crystal & space group & measured & functional & result \\
\hline
tetragonal CaCu2Zn4 & I4/mmm & - & r²SCAN & convex hull distance ΔE_hull 48 meV atom⁻¹; E_coh per atom 2.44 eV atom⁻¹; D(EF) 0.31 per eV per atom; bare Sommerfeld coefficient 5.11 mJ/(mol K²); ρ_calc 6.69 g/cm3 \\
tetragonal V4CrS4 & I4/m & - & PBEsol+DMFT & γel 15.732 mJ/(mol K²) \\
SrPt2In2 & C2/m & - & r²SCAN & convex hull distance ΔE_hull 31 meV atom⁻¹; E_coh per atom 4.37 eV atom⁻¹; D(EF) 0.36 per eV per atom; bare Sommerfeld coefficient 4.30 mJ/(mol K²); ρ_calc 9.83 g/cm3; energy of formation including the spin-orbit interaction -0.750 eV atom⁻¹ \\
rhombohedral ordered ScTe0.5S0.5 & R3m & - & r²SCAN & convex hull distance ΔE_hull 41 meV atom⁻¹; E_coh per atom 5.04 eV atom⁻¹; D(EF) 0.12 per eV per atom; bare Sommerfeld coefficient 0.58 mJ/(mol K²); ρ_calc 4.91 g/cm3; energy of formation including the spin-orbit interaction -1.713 eV atom⁻¹ \\
Cu2GeS3 & Imm2 & Cu2GeS3 (Cc): standard entropy 189 J/(mol K) (298 K, EMF); Cu2GeS3 (diamond type): linear thermal expansion coefficient 7.2 10⁻⁶/K; Cu2GeS3 (high-temperature, F-43m): heat capacity 151 J/(mol K) (300 K) & r²SCAN & isotropically averaged linear thermal expansion coefficient (TEC) at 300 K 10.71 10⁻⁶/K; thermodynamic Grüneisen parameter γth at 300 K 1.278; heat capacity Cp at 300 K 137.64 J/(mol K); standard entropy at 298.15 K 185.10 J/(mol K) \\
Ba3Au3Ga & C2/m & - & r²SCAN & convex hull distance ΔE_hull 46 meV atom⁻¹; E_coh per atom 3.47 eV atom⁻¹; D(EF) 0.62 per eV per atom; bare Sommerfeld coefficient 10.15 mJ/(mol K²); ρ_calc 8.10 g/cm3; energy of formation including the spin-orbit interaction -0.720 eV atom⁻¹ \\
Ag7S2F2 & C2/m & - & r²SCAN & convex hull distance ΔE_hull 79 meV atom⁻¹; E_coh per atom 2.96 eV atom⁻¹; D(EF) 0.09 per eV per atom; bare Sommerfeld coefficient 2.3 mJ/(mol K²); ρ_calc 7.42 g/cm3 \\
scheelite-type LuVO4 & I4_1/a & LuVO4 (zircon, I41/amd): linear thermal expansion coefficient 6.34 10⁻⁶/K (298 to 1273 K, average over axes, high-temperature XRD) & PBEsol & lowest zone-centre optic mode frequency (negative when imaginary) 112.0 cm-1; isotropically averaged linear thermal expansion coefficient (TEC) at 300 K 6.277 10⁻⁶/K; thermodynamic Grüneisen parameter γth at 300 K 1.107; heat capacity Cp at 300 K 112.38 J/(mol K); standard entropy at 298.15 K 115.26 J/(mol K) \\